Calculated properties

Calculations on AlB4P5 in R3m with PBEsol yield a cell volume (hexagonal axes, 30 atoms) of 390.5 Å³ and a volume per atom of 13.02 Å³.

Calculations on CsRbZn<sub>8</sub>Sb<sub>2</sub>Te<sub>6</sub>O<sub>32</sub> in P2 with r2SCAN yield a unit cell volume of 659.5 Å³ and a number of formula units Z of 1.

Calculations on Hf<sub>2</sub>Pt<sub>3</sub>Cu<sub>3</sub> in Pmmm with MACE-MPA-0 (machine-learned potential) yield a cell volume of 122.7 Å³ and a number of formula units Z of 1.

Calculations on Cs<sub>5</sub>CoCl<sub>4</sub>F<sub>4</sub> in Cmmm with r2SCAN yield a volume of the unit cell (28 atoms) of 826.8 Å³.

Calculations on VTa2Nb2 in C2/m with HSE06 yield a unit cell volume (Z = 2) of 170.7 Å³.

Calculations on Li4Zn2GeSi in P-6m2 with r2SCAN yield a conventional cell volume of 127.1 Å³ and a number of formula units Z of 1.

Calculations on NiIr2Zn5 in I4/mmm with r2SCAN yield a unit cell volume (Z = 2) of 210.4 Å³ and a volume per atom of 13.15 Å³.

With r2SCAN, we obtain for Mn<sub>2</sub>Fe<sub>3</sub>Co<sub>3</sub> in R-3m (remark: doubtful) a volume of the unit cell (hexagonal axes) of 290.5 Å³ and a number of atoms in the cell of 24.

With PET-MAD-S 1.6 (machine-learned potential), we obtain for Rb<sub>2</sub>PdS<sub>2</sub> in Immm a unit cell volume of 263.1 Å³ and a number of formula units Z of 2.

With PBEsol, we obtain for Ga2In3As3Sb2 in Imm2 a volume of the unit cell (20 atoms) of 566.1 Å³.

With PBEsol, we obtain for Ta<sub>26</sub>W<sub>3</sub>Bi in P4/mmm a unit-cell volume of 531.6 Å³, a number of formula units Z of 1 and a volume per atom of 17.72 Å³.

With PET-OMAD-S (machine-learned potential), we obtain for Ba<sub>2</sub>LuWO<sub>6</sub> in Fm-3m a volume of the unit cell (40 atoms) of 574.8 Å³.

Calculations on Sn<sub>2</sub>CGe in R3m with PBEsol yield a unit-cell volume (hexagonal axes, 12 atoms) of 261.8 Å³.

With PET-OMat-S (machine-learned potential), we obtain for Tl<sub>3</sub>AsS<sub>3</sub> in R3m a unit cell volume (hexagonal axes) of 613.6 Å³ and a number of formula units Z of 3.

Calculations on HfTa<sub>2</sub>O<sub>4</sub> in I4<sub>1</sub>/amd with HSE06 yield a conventional cell volume of 306.6 Å³, a number of formula units Z of 4 and a volume per atom of 10.95 Å³.

With r2SCAN+U+rVV10, we obtain for Co<sub>2</sub>CrBr<sub>6</sub> in Pnnm a volume of the conventional unit cell (18 atoms) of 445.9 Å³.

Calculations on CuAuTe<sub>2</sub> in P3m1 with HSE06 yield a conventional cell volume of 108.6 Å³ and a number of atoms in the cell of 4.

Calculations on In<sub>2</sub>Al<sub>2</sub>AsSb<sub>3</sub> in R3m with r2SCAN yield a volume of the conventional unit cell (hexagonal axes) of 732.8 Å³ and a number of formula units Z of 3.

With r2SCAN, we obtain for Ta<sub>8</sub>Cu in I4/mmm a cell volume V (Z = 2) of 313.4 Å³.

Calculations on WMo<sub>5</sub>N<sub>3</sub> in P3m1 with r2SCAN yield a volume of the unit cell (9 atoms) of 107.7 Å³ and a volume per atom of 11.97 Å³.

With r2SCAN+D3(BJ), we obtain for Ca4I5Cl3 in Cm a cell volume V of 870.9 Å³ and a number of formula units Z of 2.

With r2SCANh, we obtain for thortveitite-type Cd<sub>2</sub>As<sub>2</sub>O<sub>7</sub> in C2/m a unit cell volume (Z = 2) of 300.5 Å³.

With r2SCAN+rVV10, we obtain for rhombohedral LuCuZn2Te4 in R3m a volume of the conventional unit cell (hexagonal axes) of 660.2 Å³ and a number of atoms in the cell of 24.

Calculations on TiNbO3N in P21 with r2SCAN yield a unit-cell volume (Z = 2) of 123.1 Å³.

With r2SCAN, we obtain for TiFeOs<sub>2</sub>Al<sub>2</sub> in Cmmm a unit-cell volume (12 atoms) of 163.3 Å³.

With r2SCAN, we obtain for TiTaN in P4/nmm a unit cell volume (Z = 2) of 76.25 Å³.

Calculations on La<sub>23</sub>TcO<sub>25</sub>(O<sub>2</sub>)<sub>11</sub>F in Pm with r2SCAN yield a unit cell volume of 1111 Å³ and a number of atoms in the cell of 72.

With PBEsol, we obtain for TiTa<sub>2</sub>VC<sub>3</sub> in R3m a volume of the unit cell (hexagonal axes, Z = 3) of 238.1 Å³.

With rSCAN, we obtain for Sn<sub>2</sub>Pb<sub>5</sub>Si in P3m1 a unit cell volume (Z = 1) of 297.3 Å³.

With PET-OMAD-S (machine-learned potential), we obtain for Ba3Al2In4 in C2/m a unit cell volume (Z = 2) of 560.2 Å³.

With PET-OMat-S (machine-learned potential), we obtain for CsKRhF6 in P3m1 (remark: doubtful: it relaxed to a cell whose proportions differ from the given one's by over 8%) a volume of the conventional unit cell (Z = 1) of 171.0 Å³.

Calculations on CrVSe3 in P21/m with r2SCAN yield a cell volume V (Z = 2) of 202.6 Å³.